DFT results

hexagonal diamond elemental silicon (P63/mmc) by time-dependent r²SCAN -> main peak position of the TDDFT energy-loss function 17.0 eV
GaMg6Li12 (R-3) by time-dependent r²SCAN -> main peak position of the TDDFT energy-loss function 9.5 eV